Zr5Cu4Al [No. 123] by r²SCAN -> interband ε2 (0.5 eV) 76, interband ε2 (0.75 eV) 49, interband ε2 (1 eV) 36, interband ε2 (1.25 eV) 28, interband ε2 (1.5 eV) 23, interband ε2 (2 eV) 18
Ba12As5N2 [No. 12] by r2SCAN+rVV10 -> electrons outside the atoms per formula unit 0.26
HgZnTe2 [No. 115] by r²SCAN -> formation energy -0.4 eV/atom
Ba4PtCu3 [No. 25] by r²SCAN -> reflectance (450 nm) 41 %, reflectance (550 nm) 45 %, reflectance (633 nm) 49 %, reflectance (650 nm) 50 %
K3La2AcS6 [C2/m] by r2SCAN+rVV10 -> energy above hull 2 meV/atom, cohesive energy 4.99 eV/atom, density 3.84 g/cm³, formation energy with spin-orbit coupling -2.198 eV/atom
Y3CuGeSe7 [P63], at 600 K by r²SCAN -> frequency below which heat is carried in 100 nm grains (50%) 35 cm-1, frequency below which heat is carried in 100 nm grains (90%) 112 cm-1
BaPb2As2 [No. 166] by r2SCAN+rVV10 -> interband ε2 (0.5 eV) 1.7, interband ε2 (0.75 eV) 2.0, interband ε2 (1 eV) 1.9, interband ε2 (1.25 eV) 4.3, interband ε2 (1.5 eV) 7.6, interband ε2 (2 eV) 11
Au2TiTe3 (100) surface [No. 12], Au termination above Te by r2SCAN+rVV10 -> outer atoms move out from slab middle (Au) -0.49 Å
La2Pd9Al [Cmmm] by r²SCAN -> field gradient Vzz (La) 11.0 ×10²¹ V/m², field gradient's asymmetry (La) 0.03, quadrupole coupling size (La) 54.8 MHz, highest NQR line (La) 11.8 MHz, field gradient Vzz (Al) 3.25 ×10²¹ V/m², field gradient's asymmetry (Al) 0.52
Mg2Mo3O8 [No. 186], nitrogen-on-oxygen substitution (NO), Wyck. 2b, frac. coords. 1/3 2/3 0.82 by HSE -> transition level above valence band (+1/0) 0.72 eV, transition level below conduction band (+1/0) 1.18 eV, transition level above valence band (0/-1) 1.01 eV, transition level below conduction band (0/-1) 0.89 eV
LiScPdGe [No. 216] by r²SCAN -> isochoric specific heat at 298 K 0.389 J/(g K)
LaPt2SbAs [P4/nmm], 121Sb Mössbauer spectrum by r²SCAN -> isomer shift against InSb (Sb) 2.04 mm/s, quadrupole coupling (Sb) -0.32 mm/s, field gradient Vzz (Sb) 0.74 ×10²¹ V/m², field gradient's asymmetry (Sb) 0.00
K2ZnSb(SH)S3 [No. 2], missing antimony atom (VSb), reservoirs: phases into which the host would decompose by r2SCAN with HSE06 band edges (remark: further charges may be stable) -> formation energy with Fermi level in mid gap 1.56 eV
La3Mg4Lu [P4/mmm] by r²SCAN -> density of states within about 0.2 eV of the Fermi level 1.048 states/eV per atom
Au4Si [I-42m], -4.5% uniaxial strain along [110] by PET-OMat-S (machine-learned potential) -> lowest optical phonon at the zone centre (negative if imaginary) 23.31 cm⁻¹
Cd4Mn6TeS3Se6 [No. 6], ferromagnetic by HSE -> calculated band gap 1.2 eV
Hg2ZnSSe2 [Imm2], on the lattice of Cd2ZnSSe2 by r²SCAN -> lowest optical phonon at the zone centre (negative if imaginary) 17.75 cm⁻¹
Y3IrSn2 [No. 62] by r²SCAN -> states at the Fermi level per eV per atom of its element (Y 4d) 0.51, states at the Fermi level per eV per atom of its element (Ir 5d) 0.26, states at the Fermi level per eV per atom of its element (Sn 5s) 0.011, states at the Fermi level per eV per atom of its element (Sn 5p) 0.24
RhPt12In3 [P4/mmm] by r²SCAN -> states at Fermi level with spin-orbit coupling 0.76 per eV per atom
TiTa3N4 [Pm-3m], (211) surface, ending in half a plane of Ta2N2 over TiTaN2 by r²SCAN -> surface energy 2.1 J/m2
Y2HgAl [No. 123], constrained to the Y2ZnAl lattice by PET-OMat-S (machine-learned potential) -> elastic constant C44 61.44 GPa, Poisson's ratio (Hill average) 0.306, longitudinal speed of sound in a polycrystal 4.221 km/s, transverse speed of sound in a polycrystal 2.232 km/s, elastic Debye temperature 260.6 K
Mn5SbTe2 [I4/mmm] by r2SCAN+rVV10 (remark: doubtful: it relaxed to a cell whose proportions differ from the given one's by over 8%) -> calculated band gap 0.0 eV
AlCl3 [No. 12], hole transport by r2SCAN + SOC -> highest power factor over relaxation time (300 K) 14 ×10¹⁰ W/(m K² s), highest power factor over relaxation time (600 K) 25 ×10¹⁰ W/(m K² s), highest power factor over relaxation time (900 K) 29 ×10¹⁰ W/(m K² s)
Nb7Mo [I4/mmm] by rev-vdW-DF2 -> calculated band gap 0.0 eV